Simulation summary

Task: estimate the r²SCAN+U+rVV10 result for Ca1 Cl6 Cr1 Na1 [#163].
Answer: magnetization 0.16 T

Q: What does PET-OMAD-S (machine-learned potential) give for Sn4ZnTe5 [I4]?
A: The volume is 29 Å³/atom.